Simulation summary

1. AgHf2Na3Se6 (space group No. 12): HSE06 hybrid DFT computed lowest direct bandgap 2.04 eV, computed band gap with SOC 2.02 eV, computed SOC-corrected minimum direct gap 2.02 eV